r2SCAN+rVV10 gives Fm-3m VN(100) on P63/mmc BN(0001) (remark: this method failed a lab check: work of separation) a separation work of 0.46 J/m².
r2SCAN with HSE06 band edges predicts that a vacant sulfur site (Va(S)) in orthorhombic Sr2ZnTiS5 (space group Cmc21) (4a site at (0, 0.28, 0.04)) (remark: further charges may be stable; By its imaginary polar vibration the perfect crystal would distort at 0 K, and these numbers are for the undistorted form) has an emission FWHM at 300 K for hole capture in charge state +1 of 0.36 eV.
r2SCAN+rVV10 gives C$_4$H$_{18}$Cl$_3$GdN$_6$O$_8$ (space group C2/c, monoclinic) a formation energy per atom of -0.99 eV atom⁻¹.
r²SCAN gives Pd4Cu5B (space group C2/m) a shear modulus of 31.7 GPa, a Young's modulus of elasticity of 89.4 GPa, a Poisson's ratio σ of 0.41, a mass density of 9.85 g/cm3, a bulk modulus B of 163 GPa and a Ranganathan–Ostoja-Starzewski anisotropy index of 5.8.
r2SCAN+U gives MgVO$_2$ (space group Fd-3m, cubic) (evaluated at temperature T = 300 K) a phonon frequency at 50% of cumulative κ$_{lat}$ (grain size 100 nm) of 154 cm^-1 and a phonon frequency at 90% of cumulative κ$_{lat}$ (grain size 100 nm) of 348 cm^-1.
r2SCAN+rVV10 gives BaCaAuBi (space group F-43m) an energy above the convex hull of 84 meV per atom, an energy of cohesion of 3.62 eV atom⁻¹, a mass density of 7.73 g/cm3 and a spin-orbit-corrected formation energy per atom of -0.903 eV atom⁻¹.
PET-MAD-S 1.6 (machine-learned potential) gives Sr2Ag2SeTeF2 (space group P4mm) a formation energy per atom of -2.23 eV atom⁻¹.
r²SCAN predicts that Ag$_4$AsSe$_3$ (space group Cc, monoclinic) has an EFG tensor eigenvalue V$_{zz}$ for As of -17.2 ×10²¹ V/m², a η of the EFG at As of 0.70, a size of the As NMR quadrupolar coupling C$_Q$ of 129 MHz and a highest As NQR frequency of 69.6 MHz.
r2SCAN with HSE06 band edges predicts that a S monovacancy in SrAl$_2$S$_4$ (space group Fddd, orthorhombic) (site multiplicity 32, Wyckoff letter h, frac. coords 0.0 0.25 0.67) (remark: further charges may be stable) has a (2+/0) thermodynamic transition level above the valence band edge of 2.19 eV, a (2+/0) thermodynamic transition level below the conduction band edge of 2.63 eV, a (0/−) thermodynamic transition level above the valence band edge of 4.20 eV, a (0/−) thermodynamic transition level below the conduction band edge of 0.61 eV, a (−/2−) thermodynamic transition level above the valence band edge of 4.54 eV and a (−/2−) thermodynamic transition level below the conduction band edge of 0.28 eV.
r²SCAN predicts that YMg$_5$Ag$_6$ (space group P2/m, monoclinic) has a lightness in the CIE L*a*b* color space of 90, a CIE 1976 a* coordinate of -1, a b* value of 3 and a chroma C* of 3.
PBEsol predicts that SrCa$_3$O$_4$ (space group Pm-3m, cubic) (+3% biaxial strain parallel to (001), zero out-of-plane strain) has a lowest ω$_{opt}$(Γ) (< 0 if imaginary) of 117.5 cm^-1, an average high-frequency dielectric constant of 3.855, a directionally averaged long-wavelength refractive index of 1.963 and a birefringence (n$_e$ − n$_o$) of 0.005.
r²SCAN predicts that RhCuAl$_3$ (space group P3m1, trigonal) has a formation energy per atom of -0.63 eV atom⁻¹.